DFT results

- rhombohedral B4O12Sc3Sr (space group R32, no. 155): r2SCAN minimum B–O interatomic distance 1.36 Å, minimum Sc–O interatomic distance 2.04 Å, minimum Sr–O interatomic distance 2.55 Å
- rhombohedral NiRh2Y4 (space group R-3m, no. 166): r2SCAN minimum Y–Rh interatomic distance 2.92 Å, minimum Y–Ni interatomic distance 2.93 Å
- epsilon-S3Yb2: r2SCAN minimum Yb–S interatomic distance 2.68 Å
- monoclinic CeCl8Pb2 (space group C2/m, no. 12): r²SCAN+rVV10 minimum Ce–Cl interatomic distance 2.56 Å, minimum Pb–Cl interatomic distance 2.76 Å
- C9H19BN4O5 (space group Cc): r²SCAN+rVV10 minimum H–O interatomic distance 0.99 Å, minimum C–H interatomic distance 1.09 Å, minimum H–N interatomic distance 1.10 Å, minimum B–O interatomic distance 1.41 Å, minimum O–N interatomic distance 1.44 Å, minimum C–N interatomic distance 1.48 Å
- monoclinic Ac2HoRb3Te6 (space group C2/m, no. 12): r²SCAN+rVV10 minimum Ho–Te interatomic distance 3.12 Å, minimum Ac–Te interatomic distance 3.32 Å, minimum Rb–Te interatomic distance 3.61 Å
- tetragonal InMg14Sn (space group P4/mmm, no. 123): r2SCAN minimum Mg–In interatomic distance 3.15 Å, NN Mg–Mg separation 3.15 Å, minimum Mg–Sn interatomic distance 3.16 Å
- trigonal AlNa3O8V2 (space group P-3m1, no. 164): r2SCAN minimum V–O interatomic distance 1.65 Å, minimum Al–O interatomic distance 1.90 Å, minimum Na–O interatomic distance 2.18 Å
- monoclinic Cl2CsISn (space group P21/m, no. 11): r²SCAN+rVV10 minimum Sn–Cl interatomic distance 2.49 Å, minimum Sn–I interatomic distance 2.97 Å, minimum Cs–Cl interatomic distance 3.47 Å
- monoclinic GeRh (space group P21/c, no. 14): r2SCAN minimum Rh–Ge interatomic distance 2.47 Å
- monoclinic Er2Se6TbTl3 (space group C2/m, no. 12): r²SCAN+rVV10 minimum Er–Se interatomic distance 2.84 Å, minimum Tb–Se interatomic distance 2.87 Å, minimum Tl–Se interatomic distance 3.27 Å
- cementite-type CNi3: r2SCAN minimum Ni–C interatomic distance 1.90 Å
- tetragonal In2SnSr (space group P4/mmm, no. 123): r2SCAN NN In–In separation 3.38 Å, minimum Sr–Sn interatomic distance 3.38 Å
- tetragonal O7Pr4Se3Si2 (space group I41/amd, no. 141): r2SCAN minimum Si–O interatomic distance 1.63 Å, minimum Pr–O interatomic distance 2.41 Å, minimum Pr–Se interatomic distance 2.97 Å
- Ti2FeRh5 (space group Pbam): r2SCAN minimum Fe–Rh interatomic distance 2.53 Å, minimum Ti–Rh interatomic distance 2.62 Å
- trigonal Nb3V8Zr (space group P3m1, no. 156): r2SCAN NN V–V separation 2.49 Å, minimum Nb–V interatomic distance 2.87 Å, minimum Zr–V interatomic distance 2.97 Å